First-principles data

Crystal	Space group	Functional	Result
As<sub>3</sub>B<sub>4</sub>N	P-43m	DFT-PBE	unit cell volume (Z = 1) 93.74 Å³
Sr2NiCu	Amm2	DFT (r2SCAN)	unit cell volume 215.0 Å³; number of formula units Z 2; volume per atom 26.88 Å³
Ti	P6/mmm	DFT-PBEsol	unit cell volume (3 atoms) 49.37 Å³
AtIn	Fm-3m	PET-MAD-S 1.6 (machine-learned potential)	unit cell volume 344.6 Å³; number of formula units Z 4
C<sub>4</sub>MoNbSi<sub>2</sub>	P3m1	mBEEF	unit cell volume 94.81 Å³; number of atoms in the cell 8
O<sub>6</sub>Si<sub>2</sub>Sn	C2	SevenNet-l3i5 (machine-learned potential)	unit cell volume 265.8 Å³; number of formula units Z 2
LaNiO<sub>2</sub>	P4/mmm	DFT-PBEsol	unit cell volume (4 atoms) 50.57 Å³
Au<sub>2</sub>LaLiZn<sub>2</sub>	C2/m	DFT (r2SCAN)	unit cell volume 237.6 Å³; number of atoms in the cell 12; volume per atom 19.80 Å³
K<sub>4</sub>Sb<sub>2</sub>Zn	R-3m	DFT (r2SCAN)	unit cell volume (hexagonal axes) 899.3 Å³; number of formula units Z 3
CuErO<sub>2</sub>	R-3m	r²SCAN+U	unit cell volume (hexagonal axes) 178.2 Å³; number of atoms in the cell 12
alpha-CNb<sub>2</sub>	Pnma	AM05	unit cell volume (12 atoms) 164.6 Å³
Al<sub>2</sub>C<sub>2</sub>Ca	P-3m1	DFT (r2SCAN)	unit cell volume 64.89 Å³; number of formula units Z 1